Calculations on cubic Sc<sub>4</sub>Os<sub>7</sub>Ge<sub>6</sub>(110) [No. 229] with RPBE yield an adsorption energy of whole N2 in RPBE of -0.55 eV.